Calculated properties

At the PBEsol level, monoclinic O5 Re1 Sb2 (space group C2, #5) shows a net magnetization of 0.00 μB per atom. At the r2SCAN level, hexagonal B1 Be1 Y1 (space group P-6m2, #187) shows a net magnetization of 0.11 μB per atom. According to r2SCAN, rhombohedral Al1 Nb2 V4 Zn1 (space group R-3m, #166) has a net magnetization of 0.00 μB per atom. At the r²SCAN+rVV10 level, tetragonal Te6 Tl1 Y2 (space group I4/mmm, #139) shows a net magnetization of 0.00 μB per atom. At the r2SCAN level, PtRh2O4 (space group Pm) (remark: the magnetic order is undecided) shows a net magnetization of 0.05 μB per atom. According to r2SCAN, orthorhombic Cd1 Cu3 Ga1 S4 (space group Fmm2, #42) has a net magnetization of 0.00 μB per atom. According to r²SCAN+rVV10, rhombohedral Lu1 Rb1 S2 (space group R-3m, #166) has a net magnetization of 0.00 μB per atom. At the r2SCAN level, rhombohedral B1 Ba2 Nb1 O6 (space group R3m, #160) shows a net magnetization of 0.00 μB per atom. At the r²SCAN+rVV10 level, cubic Cs2 F6 Li1 Rh1 (space group Fm-3m, #225) shows a net magnetization of 0.00 μB per atom. At the PBE0 level, Sc2O2(SO4) (space group C222) shows a net magnetization of 0.00 μB per atom. At the r2SCAN level, rhombohedral F6 Ga1 Ta1 (space group R-3, #148) shows a net magnetization of 0.00 μB per atom. At the r2SCAN level, trigonal Eu1 Na1 O4 P1 (space group P-3m1, #164) (remark: the magnetic order is undecided) shows a net magnetization of 1.00 μB per atom. According to r2SCAN, Cs2Zn3Se4 (space group Ibam) has a net magnetization of 0.00 μB per atom. At the r2SCAN level, triclinic O16 Pt7 Th1 (space group P-1, #2) shows a net magnetization of 0.00 μB per atom. At the r2SCAN level, YNiBeSi2 (space group I-4m2) shows a net magnetization of 0.00 μB per atom. According to r2SCAN, cubic Pt1 Si1 Y1 (space group P2_13, #198) has a net magnetization of 0.00 μB per atom. At the HSEsol level, rhombohedral Ba2 Cl1 P1 (space group R-3m, #166) shows a net magnetization of 0.00 μB per atom. According to r2SCAN, rhombohedral Ba2 Ga1 Si3 (space group R32, #155) has a net magnetization of 0.00 μB per atom. According to PBE, monoclinic silver orthovanadate has a net magnetization of 0.00 μB per atom. According to r2SCAN, orthorhombic P2 Th1 Y1 (space group Pmmn, #59) has a net magnetization of 0.00 μB per atom. At the r2SCAN level, layered trirutile LiNbMoO6 shows a net magnetization of 0.00 μB per atom. At the r²SCAN+U level, monoclinic Co3 Fe8 O16 Zn1 (space group Pm, #6) shows a net magnetization of 0.32 μB per atom. According to r2SCAN, hexagonal ordered NaMg0.5Hg1.5 (space group P6_3/mmc, #194) has a net magnetization of 0.00 μB per atom. According to r2SCAN, Ba2CaPbF8 (space group P4/mmm) has a net magnetization of 0.00 μB per atom.